Calculated properties

formula; symmetry; theory; result
SrPt5Ge2; Immm; r²SCAN; "nearest neighbours (Pt–Ge) 2.42 Å; nearest neighbours (Sr–Ge) 3.19 Å"
Sc3Fe2Sn4; C2/m; r²SCAN; "nearest neighbours (Fe–Fe) 2.52 Å; nearest neighbours (Fe–Sn) 2.63 Å; nearest neighbours (Sc–Fe) 2.71 Å; nearest neighbours (Sc–Sn) 2.96 Å"
N2O3; P2_12_12_1; r2SCAN+rVV10; nearest neighbours (N–O) 1.12 Å
La3Rh3Ga8; Immm; r²SCAN; "nearest neighbours (Rh–Ga) 2.56 Å; nearest neighbours (La–Rh) 3.03 Å; nearest neighbours (La–Ga) 3.14 Å"
Ag4CdGe2S7; Cc; r²SCAN; "nearest neighbours (Ge–S) 2.18 Å; nearest neighbours (Ag–S) 2.48 Å; nearest neighbours (Cd–S) 2.54 Å"
Ti5RhGa6; Immm; r²SCAN; "nearest neighbours (Rh–Ga) 2.71 Å; nearest neighbours (Ti–Ga) 2.73 Å; nearest neighbours (Ti–Ti) 2.77 Å"
AlPO4; I-4; r²SCAN; "nearest neighbours (P–O) 1.53 Å; nearest neighbours (Al–O) 1.74 Å"
WCoP8; P-31c; r²SCAN; "nearest neighbours (P–P) 2.24 Å; nearest neighbours (Co–P) 2.25 Å; nearest neighbours (W–P) 2.50 Å"
Mg14CuZn; P-6m2; r²SCAN; "nearest neighbours (Mg–Cu) 3.01 Å; nearest neighbours (Mg–Mg) 3.02 Å; nearest neighbours (Mg–Zn) 3.06 Å"
Fr2YbF4; I4/mmm; r²SCAN; "nearest neighbours (Yb–F) 2.27 Å; nearest neighbours (Fr–F) 3.12 Å"
Ag5PS4Br2; Amm2; r²SCAN; "nearest neighbours (P–S) 2.07 Å; nearest neighbours (Ag–S) 2.50 Å; nearest neighbours (Ag–Br) 2.71 Å"
Sc2O; P-3m1; r²SCAN; nearest neighbours (Sc–O) 2.25 Å
Ti4Nb2Zn3C3; C2/c; r²SCAN; "nearest neighbours (Ti–C) 2.09 Å; nearest neighbours (Nb–C) 2.18 Å; nearest neighbours (Zn–Zn) 2.73 Å"
K4PtO4; C2/m; r²SCAN; "nearest neighbours (Pt–O) 1.94 Å; nearest neighbours (K–O) 2.64 Å"
Cs2SnAs2O6; P-3m1; r²SCAN; "nearest neighbours (As–O) 1.78 Å; nearest neighbours (Sn–O) 2.11 Å; nearest neighbours (Cs–O) 3.21 Å"
Cs4MnSbCl12; P4/mmm; r2SCAN+U+rVV10; "nearest neighbours (Mn–Cl) 2.31 Å; nearest neighbours (Sb–Cl) 2.39 Å; nearest neighbours (Cs–Cl) 3.44 Å"